{"compound": "Ti4ZnInO2", "space_group": "P-6m2, #187", "method": "r²SCAN", "energy above hull [meV/atom]": 133, "cohesive energy [eV/atom]": 4.96, "states at Fermi level [per eV per atom]": 0.64, "unenhanced Sommerfeld coefficient [mJ/(mol K²)]": 12.16, "density [g/cm³]": 6.18}
{"compound": "CaY2In", "space_group": "P4/mmm, #123", "method": "r²SCAN", "energy above hull [meV/atom]": 90, "cohesive energy [eV/atom]": 3.47, "states at Fermi level [per eV per atom]": 0.58, "unenhanced Sommerfeld coefficient [mJ/(mol K²)]": 5.44, "density [g/cm³]": 4.65}
{"compound": "Ba2MgAg3Al4", "space_group": "P-4m2, #115", "method": "r²SCAN", "energy above hull [meV/atom]": 107, "cohesive energy [eV/atom]": 3.05, "states at Fermi level [per eV per atom]": 0.63, "unenhanced Sommerfeld coefficient [mJ/(mol K²)]": 14.8, "density [g/cm³]": 4.97}
{"compound": "La2CF", "space_group": "R3m, #160", "method": "r²SCAN", "energy above hull [meV/atom]": 69, "cohesive energy [eV/atom]": 5.70, "states at Fermi level [per eV per atom]": 0.46, "unenhanced Sommerfeld coefficient [mJ/(mol K²)]": 4.36, "density [g/cm³]": 6.44}
{"compound": "Ni5GaP", "space_group": "P4/mmm, #123", "method": "r²SCAN", "energy above hull [meV/atom]": 0.0, "cohesive energy [eV/atom]": 4.66, "states at Fermi level [per eV per atom]": 0.14, "unenhanced Sommerfeld coefficient [mJ/(mol K²)]": 2.31, "density [g/cm³]": 8.31}
{"compound": "La2RhCuGe4", "space_group": "Amm2, #38", "method": "r²SCAN", "energy above hull [meV/atom]": 0.0, "cohesive energy [eV/atom]": 4.90, "states at Fermi level [per eV per atom]": 0.37, "unenhanced Sommerfeld coefficient [mJ/(mol K²)]": 6.88, "density [g/cm³]": 7.47}
{"compound": "BaSc2Pd9", "space_group": "R-3m, #166", "method": "r²SCAN", "energy above hull [meV/atom]": 189, "cohesive energy [eV/atom]": 4.48, "states at Fermi level [per eV per atom]": 0.72, "unenhanced Sommerfeld coefficient [mJ/(mol K²)]": 20.4, "density [g/cm³]": 9.04}
{"compound": "YbHf2Ir3", "space_group": "P4/mmm, #123", "method": "r²SCAN", "energy above hull [meV/atom]": 20, "cohesive energy [eV/atom]": 6.96, "states at Fermi level [per eV per atom]": 0.84, "unenhanced Sommerfeld coefficient [mJ/(mol K²)]": 11.88, "density [g/cm³]": 16.84, "formation energy with spin-orbit coupling [eV/atom]": -0.950}